| compound | space group | method | volume of the unit cell (hexagonal axes, Z = 3) [Å³] |
|---|---|---|---|
| Y3TiCo8 | R3m | PBEsol | 497.7 |